DFT results

| formula | symmetry | theory | result |
|---|---|---|---|
| CuMn3O8 | R-3m | r²SCAN+U | volume of the unit cell (hexagonal axes, Z = 3) 394.2 Å³ |
| TlCdF2Cl | P4mm | r²SCAN+rVV10 | unit cell volume 104.0 Å³; number of formula units Z 1 |
| zincblende gallium antimonide | - | r2SCAN meta-GGA | unit cell volume 230.9 Å³; number of atoms in the cell 8 |
| IrSnS | P21/c | HSE06 hybrid DFT | unit cell volume (Z = 4) 222.9 Å³ |
| Mg3Y3RhAgCu | P-6 | PET-MAD-S 1.6 (machine-learned potential) | unit cell volume (9 atoms) 198.6 Å³ |
| Cs2Li3I5 | C2/m | r2SCAN meta-GGA | unit-cell volume 790.0 Å³; number of formula units Z 2 |
| Ca3B2N4 | Pm-3m | r²SCAN+rVV10 | volume of the conventional unit cell (27 atoms) 376.9 Å³ |
| LaPt5As | P4/mmm | OFR2 | unit cell volume 123.7 Å³; number of formula units Z 1; volume per atom 17.67 Å³ |
| NaCu5S3 | P6_322 | r²SCAN+rVV10 | volume of the conventional unit cell 283.0 Å³; number of formula units Z 2 |
| CaPd6Ag | P6_3/mmc | r2SCAN meta-GGA | unit-cell volume 258.2 Å³; number of formula units Z 2 |
| perovskite cadmium metastannate | - | r2SCAN meta-GGA | unit cell volume 242.4 Å³; number of atoms in the cell 20 |
| Ca2FeMoO6 | P4/mmm | PET-OMat-S (machine-learned potential) | unit cell volume 122.8 Å³; number of formula units Z 1; volume per atom 12.28 Å³ |